LiPH2Se2 (C2/m) / r²SCAN+D4 / formation enthalpy: -0.4 eV atom⁻¹
Ge2SCl2 (Cmcm) / r²SCAN+rVV10 / formation enthalpy: -0.7 eV atom⁻¹
CsAgF3 (Pm-3m) / r²SCAN+rVV10 / formation enthalpy: -2.1 eV atom⁻¹
ThUO2N2 (R-3m) / r²SCAN+rVV10 / formation enthalpy: -2.8 eV atom⁻¹